Computed values

At the DFT (r2SCAN) level, Ni<sub>4</sub>RhPt [P4/mmm] shows a plasma frequency of 6.68 eV, a rms Fermi velocity of 4.20 ×10⁵ m/s, a resistivity times mean free path of 5.75 ×10⁻¹⁶ Ω m², a lowest plasma frequency of 5.87 eV, a highest plasma frequency of 7.05 eV and a resistivity times mean free path along best axis of 5.00 ×10⁻¹⁶ Ω m².